Computed values

Nb1 Si4 Ti1 in Amm2 was studied in r²SCAN, where its electronic density of states near the Fermi level (within about 0.2 eV) equals 0.395 states/eV per atom, its free-carrier plasma energy averaged over all directions equals 3.957 eV and its direction-averaged ρλ equals 15.52 10⁻¹⁶ Ω m².
The neutral point defect v_V in Hf2 S4 Se2 V1 in P-3m1 (36-atom cell) was studied in HSE06+D3(BJ), where its electronic density of states near the Fermi level (within about 0.4 eV) equals 0.154 states/eV per atom, its degree of spin polarisation around EF equals -5.35 %, its cell spin magnetic moment equals 0.974 μ_B and its maximum local spin moment equals 1.363 μ_B.
Within r2SCAN with HSE06 band edges, the point defect V_O in Li1 Mo4 Nd2 O16 Tl1 in C2/c (site 8f at 0.23 0.16 0.87) is found to have a ZPL for capture of a valence-band hole (initial charge state +1) of 1.91 eV, a lattice relaxation energy for hole capture by the +1 charge state of 0.98 eV, a mean phonon energy Eph for capture of a hole by the +1 charge state of 71 meV, a classical barrier for nonradiative hole capture in charge state +1 of 0.22 eV, a free-to-bound emission peak (radiative hole capture, initial q = +1) of 0.93 eV and a luminescence band width at 300 K for capture of a hole by the defect with charge +1 of 0.66 eV.
Cu1 Ni1 Pt1 in P4/nmm was studied in r²SCAN, where its imaginary dielectric function ε2 (interband only) at 0.5 eV equals 109, its imaginary dielectric function ε2 (interband only) at 0.75 eV equals 70, its imaginary dielectric function ε2 (interband only) at 1 eV equals 48, its imaginary dielectric function ε2 (interband only) at 1.25 eV equals 33, its imaginary dielectric function ε2 (interband only) at 1.5 eV equals 27 and its imaginary dielectric function ε2 (interband only) at 2 eV equals 18.
Within r²SCAN, Cr2 O8 Sc1 Tl1 in P-3m1 is found to have an energy above the ground-state hull of 0.0 meV/atom, a cohesive energy of 5.17 eV per atom, a theoretical density of 3.99 g/cm³ and a formation energy with SOC of -2.167 eV per atom.
Within HSE06 + spin-orbit coupling, holes in Ga4GeSb2Te in I-42m is found to have a thermoelectric power at 300 K and a carrier density of 1e+18 cm⁻³ of 371 μV K⁻¹, a thermoelectric power at 300 K and a carrier density of 1e+19 cm⁻³ of 200 μV K⁻¹ and a thermoelectric power at 300 K and a carrier density of 1e+20 cm⁻³ of 76 μV K⁻¹.
Within WC, SrLa4Mg in P4/mmm is found to have a K0 of 27 GPa.
Mo4 Nb1 in R-3m was studied in r²SCAN, where its softest optical mode frequency at q = 0 (negative if unstable) equals 206.9 cm⁻¹.